Formula; Space group; Case; Functional; Surface ionisation energy by HSE06 [eV]; Surface electron affinity by HSE06 [eV]
chalcopyrite CuBS₂(110) slab; -; -; HSE06, as a correction to r2SCAN+rVV10; 5.90; 3.16
trigonal K₂Hf(PO₄)₂(0001) slab; P3̄; -; HSE06, as a correction to r2SCAN+rVV10; 6.73; -0.16
RbAlMo2O8; P-3m1; (0001) surface, against: CdTe; HSE06, as a correction to r2SCAN+rVV10; 7.18; 1.77
rhombohedral MgTiN₂(101̄4) slab; R3̄m; -; HSE06, as a correction to r2SCAN+rVV10; 4.55; 3.27